Simulation summary

## LaCo14B2 (space group I4/mmm)
DFT (r2SCAN) results
unit-cell volume (Z = 2): 390.3 Å³

## WCr10 (space group C2/m)
DFT-PBEsol results
unit-cell volume: 255.4 Å³
number of formula units Z: 2
volume per atom: 11.61 Å³

## WReP4 (space group Cm)
MACE-MPA-0 (machine-learned potential) results
unit-cell volume (Z = 2): 171.8 Å³

## BaAg2TiSe4 (space group I222)
DFT-PBEsol results
unit-cell volume (16 atoms): 415.4 Å³

## Ti3Te7 (space group C2/m)
r2SCAN+rVV10 results
unit-cell volume (160 atoms): 4576 Å³

## CsLiCdS2 (space group I-4m2)
hybrid DFT (HSE06) results
unit-cell volume: 261.7 Å³
number of formula units Z: 2

## C11b niobium disilicide
r2SCAN+rVV10 results
unit-cell volume: 87.48 Å³
number of atoms in the cell: 6
volume per atom: 14.58 Å³

## KSmSe2 (space group R-3m)
r2SCAN+rVV10 results
unit-cell volume (hexagonal axes, Z = 3): 357.0 Å³